Within PBEsol, with HSE06's band energies, CsErO₂ (space group P6₃/mmc) is found to have a weighted hole mobility, the mobility times the density-of-states mass to the power 3/2 of 20 cm²/(V s) and a hole mobility in the basal plane, where the crystal is tetragonal, trigonal or hexagonal of 6 cm²/(V s).